Calculations on ordered CaS$_{0.5}$Se$_{0.5}$ (space group P4/mmm, No. 123) ((001) biaxial strain, ε = -0.75%) with HSE yield a calculated lowest direct bandgap of 3.183 eV. With HSE, we obtain for the (110) surface plane of francium potassium aluminum chloride Fr2KAlCl6 (space group Fm-3m) (7.5-Å-thick slab) a calculated lowest direct bandgap of 5.211 eV.